1. α-ruthenium(III) iodide (space group R$\bar{3}$, No. 148): r²SCAN+rVV10 computed E$_g$^SOC 0.00 eV
2. NiCuBi (space group P4/nmm, No. 129): r2SCAN volume-normalised absorption cross-section of a small spherical particle in water over 400–700 nm 16 μm²/μm³, volume-normalised absorption cross-section of a small spherical particle in water over 700–1350 nm 5.6 μm²/μm³
3. TiTaZn (space group Cmme): r2SCAN ħω_p 4.56 eV, Fermi-surface rms average of v$_F$ 3.96 ×10⁵ m/s, product of electrical resistivity ρ and carrier mean free path λ 10.4 ×10⁻¹⁶ Ω m², lowest plasma frequency ω$_p$ 3.37 eV, maximum plasma frequency 5.47 eV, product of bulk resistivity and mean free path (ρ$_{0λ}$) along the optimal axis 7.02 ×10⁻¹⁶ Ω m²
4. LaPdAl$_4$Ge$_2$ (space group R$\bar{3}$m, No. 166): r2SCAN 5d-projected electron count per La site in the occupied bands 2.0, occupied La 5d band centre relative to E$_F$ -2.70 eV, 4f-projected electron count per La site in the occupied bands 0.2, occupied La 4f band centre relative to E$_F$ -1.68 eV, 4d-projected electron count per Pd site in the occupied bands 9.3, occupied Pd 4d band centre relative to E$_F$ -4.61 eV
5. MgNiSiO$_4$ olivine, at 300 K: r²SCAN+U heat-carrier mean free path (median) 39 nm, median group speed of heat-conducting phonon modes 4.3 km s⁻¹, median heat-carrier lifetime 8.3 ps
6. CrThSe$_3$ (space group Pnma, No. 62): r2SCAN C$_{44}$ 28.6 GPa, C$_{55}$ 45.2 GPa, C$_{66}$ 40.7 GPa
7. wadeite-type K$_2$HfSi$_3$O$_9$: r2SCAN m* of holes parallel to the (001) plane 8.4 m₀, m$_h$* along c 4.0 m₀
8. Ba$_2$Cu$_2$HfSe$_5$ (31$\bar{1}$) (space group C2/m, No. 12), outermost layer Cu, subsurface Ba, from the bulk band edges: HSE06 surface ionization energy 4.18 eV
9. ordered TiSe$_{1.2}$Te$_{0.8}$ (space group P$\bar{3}$m1, No. 164): rev-vdW-DF2 computed electronic band gap 0.00 eV
10. NaTl$_2$AlF$_6$ (space group R$\bar{3}$m, No. 166): r2SCAN V/N 14.9 Å3/atom
11. Ti$_2$W$_2$GeSi (space group P4mm, No. 99): MACE-MPA-0 (machine-learned potential) lowest zone-center optical phonon frequency (negative if imaginary) 120.7 cm-1
12. Sc2ZrNi3Al3 (space group Amm2): r2SCAN volume-normalised absorption cross-section of a small spherical particle in water over 400–700 nm 14 μm²/μm³, volume-normalised absorption cross-section of a small spherical particle in water over 700–1350 nm 5.1 μm²/μm³
13. MgBr$_2$·H$_2$O (space group Pnma, No. 62): r²SCAN+rVV10 shifted to the HSE06 gap n$_a$(589 nm) 1.78, real part of the refractive index for E ∥ b at 589 nm 1.76, index of refraction for c-polarized light (589 nm) 1.76
14. C$_{26}$H$_{24}$N$_2$NiO$_2$S$_4$ (space group P$\bar{1}$, No. 2): r²SCAN+rVV10 rigidity modulus 5.2 GPa, elastic modulus 13.6 GPa, lateral contraction ratio ν 0.32, density ρ 1.62 g cm⁻³, bulk modulus (K) 11.4 GPa, Ranganathan–Ostoja-Starzewski anisotropy index 2.1
15. Yb8Si11 (space group Imm2): r2SCAN C$_{44}$ 45.4 GPa, C$_{55}$ 52.6 GPa, C$_{66}$ 71.0 GPa
16. SrMn2Cl6 (space group P-31m): r2SCAN lowest zone-center optical phonon frequency (negative if imaginary) 61.38 cm-1
17. ordered Ge$_{0.75}$Si$_{0.25}$S$_2$ (space group P2$_1$/m, No. 11): r²SCAN+rVV10 (remark: relaxed again to a c axis 7% longer than its try's; without LO-TO splitting) highest phonon wavenumber at q = 0 (without LO–TO splitting) 549 cm-1
18. Ti5FeNi4 (space group P4/mmm): r2SCAN bulk modulus (K) 141 GPa
19. Zr$_5$Pt$_3$ (space group P6$_3$/mcm, No. 193): r2SCAN density of states at the Fermi level with spin-orbit coupling 0.90 per eV per atom, cohesive energy including spin-orbit coupling 6.34 eV per atom
20. NbVGeC (space group P$\bar{3}$m1, No. 164): r2SCAN width of the hyperbolic region 0.00 eV, avg. Im ε$_{inter}$ for λ from 800 to 2500 nm 43
21. Cs$_3$Bi$_7$Se$_{12}$ (space group Cm, No. 8): r²SCAN+rVV10 ΔE$_f$ -0.72 eV per atom
22. PbCuO2Cl (space group Cmcm): HSE06 computed electronic band gap 1.83 eV
23. Ga$_3$AlPAs$_3$ (space group R3m, No. 160), at 6 GPa: GFN1-xTB (tight binding) lowest zone-center optical phonon frequency (negative if imaginary) 31.52 cm-1
24. Ta(111)/hexagonal CdS(10$\bar{1}$0) Schottky contact: r²SCAN+rVV10 with HSE06 band edges (remark: this method failed a lab check: a barrier's change between two metals on one substrate) E$_c$ − E$_F$ at the interface -0.0633 eV, E$_F$ − E$_v$ at the interface 2.25 eV
25. ZnAgGaTe$_3$ (space group Cm, No. 8): r2SCAN lowest zone-center optical phonon frequency (negative if imaginary) 32.79 cm-1, average lattice thermal conductivity at 300 K 3.339 W m⁻¹ K⁻¹, average κ$_L$ at 300 K (isotopically pure) 3.370 W m⁻¹ K⁻¹
26. Li$_3$PdSc$_3$O$_8$ (space group R$\bar{3}$m, No. 166): r2SCAN minimum palladium–oxygen bond distance d$_{min}$ 2.02 Å, minimum scandium–oxygen bond distance d$_{min}$ 2.09 Å, minimum lithium–oxygen bond distance d$_{min}$ 2.19 Å
27. Nb$_2$Se (space group P4/nmm, No. 129), freestanding sheet, 3 layers: rev-vdW-DF2 energy of cleavage 0.50 J/m2
28. SnIrS (space group P2$_1$/c, No. 14), at 300 K: r2SCAN 50% quantile of the κ$_L$-weighted phonon frequency distribution for a 100 nm grain size 67 cm-1, 90% quantile of the κ$_L$-weighted phonon frequency distribution for a 100 nm grain size 111 cm-1
29. Mg$_2$SiO$_4$ (magnesium orthosilicate) (space group Cmc2$_1$, No. 36), substitutional Cl impurity at the O site ($\mathrm{Cl_{O}}$), site 4a at 0 0.45 0.98: r²SCAN with HSE06 band edges (remark: further charges may be stable) N$_{unpaired}$ (q = +1) 0.00, N$_{unpaired}$ (q = 0) 1
30. Li$_4$PbMnO$_6$ (space group C2, No. 5): r²SCAN+U E_above_hull 31 meV per atom, density ρ 5.51 g cm⁻³, formation energy with SOC -1.877 eV per atom
31. AgScHfS$_4$ (space group Imma, No. 74), electrons as charge carriers: HSE06+SOC thermopower at 300 K for a doping level of 1e+18 cm⁻³ -388 uV/K, thermopower at 300 K for a doping level of 1e+19 cm⁻³ -203 uV/K, thermopower at 300 K for a doping level of 1e+20 cm⁻³ -87 uV/K, thermopower at 300 K for a doping level of 1e+21 cm⁻³ -44 uV/K
32. Ba(110) bonded to RuSi(110): r²SCAN+rVV10 ideal work of separation (W$_{sep}$) 1.91 J/m2, adhesion work (no more than twice the surface energy of the metal) 0.80 J/m2, angle of contact 0 deg, equilibrium interface separation d$_{eq}$ 2.69 Å